First-principles data

V2ReTc (Fm-3m)
functional: r2SCAN+rVV10
conventional cell volume: 217.6 Å³
number of atoms in the cell: 16
volume per atom: 13.60 Å³